We ran r²SCAN on the (011) surface of Ba3Ag3Cd8 (space group Immm) and found that its surface energy is 0.60 J/m2.
We ran r²SCAN on the (112) facet of Zr$_2$ZnGa$_5$ (space group I-4m2) and found that its surface energy is 1.44 J/m2.